Ta2Mo5 (space group No. 139) by r2SCAN-L -> conventional cell volume 230.0 Å³, number of atoms in the cell 14, volume per atom 16.43 Å³
KNaCoO3 (space group No. 15) by r2SCAN+U -> conventional cell volume (24 atoms) 319.2 Å³
ZrTiNbSb (space group No. 139) by HSE06 -> conventional cell volume (Z = 4) 310.6 Å³
Tb2PtAl6Si4 (space group No. 166) by PBE -> conventional cell volume (hexagonal axes) 767.1 Å³, number of formula units Z 3
RbKTcBr6 (space group P-31c) by r2SCAN+rVV10 -> conventional cell volume (Z = 2) 652.0 Å³
magnesium telluride (space group No. 216) by WC -> conventional cell volume 271.9 Å³, number of formula units Z 4
Sc8FeSn2 (space group No. 71) by r2SCAN -> conventional cell volume 483.3 Å³, number of formula units Z 2, volume per atom 21.97 Å³
Li2Be2O3 (space group No. 12) by r2SCAN -> conventional cell volume (Z = 2) 105.8 Å³, volume per atom 7.560 Å³
Y3RuO6 (space group No. 148) by r2SCAN -> conventional cell volume (hexagonal axes) 781.2 Å³, number of atoms in the cell 60, volume per atom 13.02 Å³
ZnGaAsS (space group R3m) by r2SCAN -> conventional cell volume (hexagonal axes, Z = 3) 255.2 Å³, volume per atom 21.26 Å³
Ca7In3O2 (space group No. 65) by r2SCAN -> conventional cell volume 565.9 Å³, number of formula units Z 2
Ag2ZnPtO4 (space group No. 162) by HSE06 -> conventional cell volume (Z = 3) 312.5 Å³
PbTaO3 (space group No. 221) by PBEsol -> conventional cell volume 66.06 Å³, number of formula units Z 1, volume per atom 13.21 Å³
Rb2Na4AsP (space group No. 25) by HSE12s -> conventional cell volume 246.7 Å³, number of formula units Z 1
InGaCdO4 (space group No. 160) by r2SCAN+D3(BJ) -> conventional cell volume (hexagonal axes, 21 atoms) 265.1 Å³
AcPtSb (space group No. 194) by r2SCAN+rVV10 -> conventional cell volume (6 atoms) 161.8 Å³